First-principles data

Crystal, Space group, Method, Result
tetragonal AlIn2YN4, I-4m2, PET-OMAD-S (machine-learned potential), unit cell volume (Z = 2) 194.3 Å³
Sc2InAl3Mg3O12, Cm, GGA-PBEsol, unit-cell volume 458.7 Å³; number of formula units Z 2
NaMgH3, P63/mmc, r²SCAN+rVV10, conventional cell volume (Z = 2) 124.1 Å³
monoclinic CrRb3Cl5, C2/c, r²SCAN+U, unit cell volume (Z = 4) 1094 Å³